## Ag2InGaS4 (I-4)
PET-OMAD-S (machine-learned potential) results
cell volume: 358.3 Å³
number of atoms in the cell: 16

## Cu7Ag2Au2 (P-1)
r²SCAN results
cell volume (Z = 1): 154.9 Å³

## YSc2Hf3N6 (C2/m)
PET-OMAD-S (machine-learned potential) results
cell volume: 281.2 Å³
number of formula units Z: 2
volume per atom: 11.72 Å³

## Zn3Y6Al2In (Immm)
PET-OMat-S (machine-learned potential) results
cell volume V (24 atoms): 570.3 Å³

## Ag3SbS2Se2 (C2)
optPBE-vdW results
volume of the unit cell: 416.9 Å³
number of atoms in the cell: 16

## Ba2SrRuO6 (Fm-3m)
r²SCAN results
unit cell volume: 624.0 Å³
number of formula units Z: 4

## pyrochlore dysprosium ruthenate
r²SCAN results
unit-cell volume (Z = 8): 1043 Å³

## RbBeSb (P-6m2)
SCAN results
unit cell volume (3 atoms): 88.42 Å³
volume per atom: 29.47 Å³

## BaSnTi2O6 (P4/mmm)
PBE+U results
unit cell volume (10 atoms): 130.1 Å³

## Ti2RuNiAs2 (I-42d)
MACE-MPA-0 (machine-learned potential) results
cell volume: 388.8 Å³
number of atoms in the cell: 24

## ScOCl (Pmmn)
r2SCAN+rVV10 results
cell volume V: 110.4 Å³
number of formula units Z: 2

## NbGe2 (niobium digermanide) (I4/mmm)
PET-OMat-S (machine-learned potential) results
unit cell volume: 100.1 Å³
number of formula units Z: 2

## In5AlAs6 (P3m1)
HSE results
unit cell volume (Z = 1): 330.2 Å³

## Y2Ni3Ga (P63/mmc)
r²SCAN results
unit cell volume (12 atoms): 191.9 Å³

## Cd (cadmium metal) (P6/mmm)
PET-OMAD-S (machine-learned potential) results
cell volume (3 atoms): 64.33 Å³

## Zr3Mo3Sb4Te10 (R3m)
r2SCAN+rVV10 results
cell volume (hexagonal axes, 60 atoms): 1463 Å³

## Rb3K3Te2SSe3 (R3)
HSE results
unit-cell volume (hexagonal axes): 1434 Å³
number of formula units Z: 3

## Nd5Si3C (P63/mcm)
r²SCAN results
unit cell volume (Z = 2): 453.8 Å³

## CaGd2O4 (Pnma)
r²SCAN results
cell volume V (28 atoms): 396.2 Å³

## vacancy-ordered double perovskite cesium hexabromotellurate
r²SCAN results
volume of the unit cell: 1359 Å³
number of atoms in the cell: 36

## KFe2SbO5 (R3)
r2SCAN+U results
volume of the conventional unit cell (hexagonal axes, Z = 6): 832.1 Å³
volume per atom: 15.41 Å³

## CdV2O6 (cadmium metavanadate) (P-31m)
CHGNet 0.3.0 (machine-learned potential) results
unit-cell volume (9 atoms): 106.2 Å³

## C11b molybdenum digermanide
GGA-PBEsol results
unit cell volume (Z = 2): 89.01 Å³

## K2MnO4 (potassium manganate(VI)) (Pnma)
r2SCAN+U results
volume of the unit cell: 457.5 Å³
number of atoms in the cell: 28

## Sr3SiO (Pnma)
PBE0 results
conventional cell volume: 511.8 Å³
number of atoms in the cell: 20

## alpha-cesium lead trichloride
optB88-vdW results
cell volume V: 181.5 Å³
number of atoms in the cell: 5
volume per atom: 36.30 Å³

## Ti2TaAl3 (P-3m1)
PET-OMAD-S (machine-learned potential) results
cell volume V (6 atoms): 96.16 Å³

## HfCoZn (Cmcm)
HSE results
cell volume V (12 atoms): 179.4 Å³
volume per atom: 14.95 Å³

## LaCdSnSb (P4/nmm)
r²SCAN results
cell volume V (8 atoms): 222.9 Å³

## La2PbSnO6 (I4/m)
MACE-MPA-0 (machine-learned potential) results
unit cell volume: 316.0 Å³
number of atoms in the cell: 20

## Li2YScMg2Si3 (Pm)
GGA-PBE results
unit cell volume (Z = 1): 176.5 Å³

## ZrAlC (P4/nmm)
TM results
cell volume V (Z = 2): 83.78 Å³